Computed values

* MgV2I6 in C2/m: LDA (remark: other calculations of this phase find no net moment) total magnetic moment per formula unit 6.00 μB
* La24YGa7O48 in Cm, monoclinic: r2SCANh total magnetic moment 0.00 μB per formula unit
* C2HN3 in Cmc21: PBEsol total magnetic moment 0.00 μB/formula unit
* Rh2MnAl in P4/mmm, tetragonal: HSE06 (remark: other calculations of this phase find no net moment) magnetic moment per formula unit 4.84 μB
* Ag6Ti2MnF18 in P-3m1, trigonal: r2SCAN (remark: another spin order may be lower) net moment 3.00 μB/formula unit
* SnTaO3N in Amm2, orthorhombic: r2SCAN magnetic moment 0.00 μB/formula unit
* BaSr2(PO4)2 in R-3m, rhombohedral: r2SCAN+rVV10 net magnetic moment 0.00 μB/formula unit
* Cs2LiLuF6 in Fm-3m, cubic: r2SCAN net magnetic moment 0.00 μB/formula unit
* Ag3Cd2Fe3S8 in Cc, monoclinic: r2SCAN+rVV10 total spin moment 5.00 μB/formula unit
* ScMgGe in P-62m, hexagonal: r2SCAN net moment per formula unit 0.95 μB
* PuGa2 in P6/mmm: WC total spin moment 5.55 μB/formula unit
* Mg4Al2Te7 in C2, monoclinic: r2SCAN net magnetic moment 0.00 μB per formula unit
* InZr2Te4 in P2/m, monoclinic: r2SCAN magnetic moment 0.00 μB/formula unit
* Ba4Te3 in Pm-3m, cubic: r2SCAN+rVV10 net magnetic moment per formula unit 0.00 μB
* GaAl3P4 in P-43m: r2SCAN total magnetic moment 0.00 μB per formula unit
* Sb2TeSe2 in R3m, rhombohedral: r2SCAN+D4 magnetic moment 0.00 μB per formula unit
* KEuGeS4 in P2_1, monoclinic: vdW-DF2 magnetic moment 6.00 μB/formula unit
* Fe2CoNiB2 in Fmm2, orthorhombic: PBE (remark: another spin order may be lower) total magnetic moment 4.89 μB/formula unit
* SrLa2Cu2ZnTe3Se3 in Cm, monoclinic: r2SCAN+rVV10 net moment 0.00 μB per formula unit
* Mn2PCl in Cm, monoclinic: r2SCAN+rVV10 total spin moment 0.00 μB per formula unit
* Ce6UO15 in P3m1, trigonal: r2SCAN net magnetic moment 0.00 μB per formula unit
* NdMgAg2 in R-3m, rhombohedral: PBEsol (remark: 4f moments left out) total spin moment 0.00 μB per formula unit
* BaAuF in P4/nmm: HSE06 net moment 0.00 μB/formula unit
* orthoferrite YFeO3: r2SCAN+U net moment per formula unit 0.00 μB
* Y3Au2Ga3 in Cmcm, orthorhombic: r2SCAN net magnetic moment per formula unit 0.00 μB
* NaFe2Se2 in C2/m, monoclinic: r2SCAN magnetic moment per formula unit 0.00 μB
* WFeB2 in Amm2, orthorhombic: r2SCAN net magnetic moment 2.2 μB/formula unit
* NaY(CN2)2 in R-3m: r2SCAN magnetic moment 0.00 μB per formula unit
* Cd3ZnS4 in P-43m, cubic: r2SCAN magnetic moment 0.00 μB per formula unit
* Sc3ZrC3 in Amm2, orthorhombic: r2SCAN+rVV10 net moment 0.95 μB/formula unit
* Cu3Sb4S8 in Pm: PBE total spin moment 0.00 μB/formula unit
* MgHgCr2O8 in C2/m, monoclinic: r2SCAN+rVV10 total spin moment 0.00 μB/formula unit